First-principles data

tetragonal BaTi2As2O (100) [P4/mmm], terminated by a half layer of TiAs2 over BaTiO; r²SCAN; moment within spheres of topmost atoms (Ti): 0.21 μB
tetragonal Sr2Cu3GaAl4 [P-4m2]; r²SCAN; resistivity times mean free path along worst axis: 26.9 ×10⁻¹⁶ Ω m²
åkermanite-type Sr2CuSi2O7; HSE06; calculated least direct gap: 3.96 eV
rhombohedral Sr9Ni7O21 [R-3c]; r²SCAN+U; vibrational free energy (50 K): 61 meV/atom; vibrational free energy (100 K): 59 meV/atom; vibrational free energy (200 K): 49 meV/atom; vibrational free energy (298 K): 31 meV/atom; vibrational free energy (600 K): -62 meV/atom; vibrational free energy (1000 K): -242 meV/atom
a-Sm0.9Ga0.1O1.5/GaN interface; r²SCAN with hybrid band edges (remark: a learned potential made the glass; 4f levels left out); hole barrier: 0.87 eV
triclinic MgGaAlTe2Se2 [P1], 300 K; r²SCAN+rVV10; lattice thermal conductivity within one 100 nm grain (a): 2.7 W/(m K); lattice thermal conductivity within one 100 nm grain (b): 2.8 W/(m K); lattice thermal conductivity within one 100 nm grain (c): 3.6 W/(m K)
Mn2SiSe4 olivine; r²SCAN; mean on site force constant (Mn): 62 N/m; mean on site force constant (Si): 234 N/m; mean on site force constant (Se): 120 N/m
Ba5Cu2S6 [Pbam]; r²SCAN+rVV10 shifted to the HSE06 gap; calculated onset above band gap: 0.40 eV; onset of direct absorption at 10 per μm: 3.47 eV; direct absorption at 589 nm: 0.16 per μm; efficiency of an ideal solar cell 0.5 μm thick by direct absorption: 12.6 %